Computed values

We ran r²SCAN with spin–orbit coupling on n-type conduction in vacancy-ordered double perovskite caesium hexachloroplatinate and found that its maximum PF/τ at 300 K is 11 ×10¹⁰ W/(m K² s), its maximum PF/τ at 600 K is 23 ×10¹⁰ W/(m K² s) and its maximum PF/τ at 900 K is 30 ×10¹⁰ W/(m K² s).
We ran HSE06 with spin–orbit coupling on p-type transport in Li5NbO5 (C2/m) and found that its maximum PF/τ at 300 K is 28 ×10¹⁰ W/(m K² s), its maximum PF/τ at 600 K is 53 ×10¹⁰ W/(m K² s) and its maximum PF/τ at 900 K is 66 ×10¹⁰ W/(m K² s).
When p-type transport in C4H8Cl2GeO2 (C2/c) is calculated with HSE06 with spin–orbit coupling, the maximum PF/τ at 300 K is 15 ×10¹⁰ W/(m K² s), the maximum PF/τ at 600 K is 23 ×10¹⁰ W/(m K² s) and the maximum PF/τ at 900 K is 24 ×10¹⁰ W/(m K² s).
When p-type transport in CdInPSe (R3m) is calculated with HSE06 with spin–orbit coupling, the peak relaxation-time-normalized power factor at 300 K with S at least 100 μV K⁻¹ in absolute value is 7.5 ×10¹⁰ W/(m K² s) and the peak relaxation-time-normalized power factor at 600 K with S at least 100 μV K⁻¹ in absolute value is 33 ×10¹⁰ W/(m K² s).
When n-type conduction in Ca2BiSbO6 (R3) is calculated with HSE06 with spin–orbit coupling, the maximum PF/τ at 300 K is 11 ×10¹⁰ W/(m K² s), the maximum PF/τ at 600 K is 31 ×10¹⁰ W/(m K² s) and the maximum PF/τ at 900 K is 44 ×10¹⁰ W/(m K² s).
When p-type transport in Mg2ScNbN4 (P2/m) is calculated with r²SCAN with spin–orbit coupling (remark: The undoped crystal's own electrons and holes change the coefficient by 10 μV/K or more up to 10¹⁸ per cm³ at 600 K and up to 10¹⁹ at 900 K, and the second set's often at heavier doping and lower temperature too. Those values, of which some even have their sign reversed, hang on the gap, and on giving electrons and holes the same relaxation time. r2SCAN usually makes a gap too narrow. HSE06 gives these bands a gap of 1.08 eV), the peak relaxation-time-normalized power factor at 300 K with S at least 100 μV K⁻¹ in absolute value is 16 ×10¹⁰ W/(m K² s).
We ran r²SCAN with spin–orbit coupling on p-type transport in Si2BAs (I-42d) (remark: The undoped crystal's own electrons and holes change the coefficient by 10 μV/K or more up to 10¹⁸ per cm³ at 300 K, up to 10¹⁹ at 600 K and up to 10²⁰ at 900 K, and the second set's often at heavier doping and lower temperature too. Those values hang on the gap, and on giving electrons and holes the same relaxation time. r2SCAN usually makes a gap too narrow. HSE06 gives these bands a gap of 0.58 eV) and found that its maximum PF/τ at 300 K is 12 ×10¹⁰ W/(m K² s), its maximum PF/τ at 600 K is 41 ×10¹⁰ W/(m K² s) and its maximum PF/τ at 900 K is 78 ×10¹⁰ W/(m K² s).
We ran HSE06 with spin–orbit coupling on n-type conduction in Ni3Ti-type HfPt3 and found that its maximum PF/τ at 300 K is 0.64 ×10¹⁰ W/(m K² s), its maximum PF/τ at 600 K is 1.7 ×10¹⁰ W/(m K² s) and its maximum PF/τ at 900 K is 2.4 ×10¹⁰ W/(m K² s).
When holes in SrCaZr2O6 (Cmmm) is calculated with r²SCAN with spin–orbit coupling, the maximum PF/τ at 300 K is 24 ×10¹⁰ W/(m K² s), the maximum PF/τ at 600 K is 57 ×10¹⁰ W/(m K² s) and the maximum PF/τ at 900 K is 74 ×10¹⁰ W/(m K² s).
We ran HSE06 with spin–orbit coupling on holes in Sr6Te3SeS2 (C2/m) and found that its peak relaxation-time-normalized power factor at 600 K with S at least 100 μV K⁻¹ in absolute value is 8.7 ×10¹⁰ W/(m K² s).
We ran r²SCAN with spin–orbit coupling on holes in SrYCuSe2S (Cmcm) and found that its peak relaxation-time-normalized power factor at 300 K with S at least 100 μV K⁻¹ in absolute value is 6.6 ×10¹⁰ W/(m K² s).
When holes in YAgP2S6 (P-31c) is calculated with r²SCAN with spin–orbit coupling, the maximum PF/τ at 300 K is 14 ×10¹⁰ W/(m K² s), the maximum PF/τ at 600 K is 20 ×10¹⁰ W/(m K² s) and the maximum PF/τ at 900 K is 21 ×10¹⁰ W/(m K² s).
We ran r²SCAN with spin–orbit coupling on n-type conduction in Cs2Pt3Se4 (Fmmm) and found that its maximum PF/τ at 300 K is 22 ×10¹⁰ W/(m K² s), its maximum PF/τ at 600 K is 35 ×10¹⁰ W/(m K² s) and its maximum PF/τ at 900 K is 38 ×10¹⁰ W/(m K² s).
When p-type transport in BaSrCaSeO6 (F-43m) is calculated with HSE06 with spin–orbit coupling, the maximum PF/τ at 300 K is 33 ×10¹⁰ W/(m K² s), the maximum PF/τ at 600 K is 55 ×10¹⁰ W/(m K² s) and the maximum PF/τ at 900 K is 63 ×10¹⁰ W/(m K² s).
We ran HSE06 with spin–orbit coupling on electrons in CsNaTe (P4/nmm) and found that its peak relaxation-time-normalized power factor at 600 K with S at least 100 μV K⁻¹ in absolute value is 5.4 ×10¹⁰ W/(m K² s) and its peak relaxation-time-normalized power factor at 900 K with S at least 100 μV K⁻¹ in absolute value is 13 ×10¹⁰ W/(m K² s).
When p-type transport in ZnHfO3 (R-3c) is calculated with r²SCAN with spin–orbit coupling, the maximum PF/τ at 300 K is 16 ×10¹⁰ W/(m K² s), the maximum PF/τ at 600 K is 45 ×10¹⁰ W/(m K² s) and the maximum PF/τ at 900 K is 66 ×10¹⁰ W/(m K² s).
We ran r²SCAN with spin–orbit coupling on p-type transport in beta-gold monoselenide (C2/m) (remark: The undoped crystal's own electrons and holes change the coefficient by 10 μV/K or more up to 10²⁰ per cm³ at 300 K, up to 10²⁰ at 600 K and up to 10²⁰ at 900 K, and the second set's often at heavier doping and lower temperature too. Those values, of which some even have their sign reversed, hang on the overlap, and on giving electrons and holes the same relaxation time. r2SCAN can close a real gap. HSE06 gives these bands a gap of 0.15 eV) and found that its peak relaxation-time-normalized power factor at 900 K with S at least 100 μV K⁻¹ in absolute value is 38 ×10¹⁰ W/(m K² s).
We ran HSE06 with spin–orbit coupling on n-type conduction in cesium iodate (R3m) and found that its maximum PF/τ at 300 K is 3.5 ×10¹⁰ W/(m K² s), its maximum PF/τ at 600 K is 13 ×10¹⁰ W/(m K² s) and its maximum PF/τ at 900 K is 28 ×10¹⁰ W/(m K² s).
We ran r²SCAN with spin–orbit coupling on p-type transport in Bi2Se2S (R-3m) (remark: The undoped crystal's own electrons and holes change the coefficient by 10 μV/K or more up to 10¹⁸ per cm³ at 300 K, up to 10¹⁹ at 600 K and up to 10²⁰ at 900 K, and the second set's often at heavier doping and lower temperature too. Those values, of which some even have their sign reversed, hang on the gap, and on giving electrons and holes the same relaxation time. r2SCAN usually makes a gap too narrow. HSE06 gives these bands a gap of 0.13 eV) and found that its peak relaxation-time-normalized power factor at 300 K with S at least 100 μV K⁻¹ in absolute value is 16 ×10¹⁰ W/(m K² s).
We ran r²SCAN with spin–orbit coupling on p-type transport in Ba6ZrO8 (Fm-3m) and found that its maximum PF/τ at 300 K is 27 ×10¹⁰ W/(m K² s), its maximum PF/τ at 600 K is 44 ×10¹⁰ W/(m K² s) and its maximum PF/τ at 900 K is 50 ×10¹⁰ W/(m K² s).
When n-type conduction in CaLa2Te4 (I-42d) is calculated with r²SCAN with spin–orbit coupling, the peak relaxation-time-normalized power factor at 300 K with S at least 100 μV K⁻¹ in absolute value is 14 ×10¹⁰ W/(m K² s).
When p-type transport in Cu2HgSiTe3Se (Cm) is calculated with HSE06 with spin–orbit coupling, the maximum PF/τ at 300 K is 5.7 ×10¹⁰ W/(m K² s), the maximum PF/τ at 600 K is 22 ×10¹⁰ W/(m K² s) and the maximum PF/τ at 900 K is 43 ×10¹⁰ W/(m K² s).
When electrons in BiAlO3 (R3m) is calculated with r²SCAN with spin–orbit coupling, the maximum PF/τ at 300 K is 7.6 ×10¹⁰ W/(m K² s), the maximum PF/τ at 600 K is 21 ×10¹⁰ W/(m K² s) and the maximum PF/τ at 900 K is 37 ×10¹⁰ W/(m K² s).
When n-type conduction in Al2Te5 (C2/m) is calculated with r²SCAN with spin–orbit coupling (remark: The undoped crystal's own electrons and holes change the coefficient by 10 μV/K or more up to 10¹⁸ per cm³ at 900 K, and the second set's often at heavier doping and lower temperature too. Those values hang on the gap, and on giving electrons and holes the same relaxation time. r2SCAN usually makes a gap too narrow. HSE06 gives these bands a gap of 1.38 eV), the peak relaxation-time-normalized power factor at 300 K with S at least 100 μV K⁻¹ in absolute value is 4.7 ×10¹⁰ W/(m K² s) and the peak relaxation-time-normalized power factor at 600 K with S at least 100 μV K⁻¹ in absolute value is 18 ×10¹⁰ W/(m K² s).